SevenNet-l3i5 (machine-learned potential) predicts that TiGeO₄ (space group I-4m2) has a unit cell volume of 136.9 Å³ and a number of formula units Z of 2.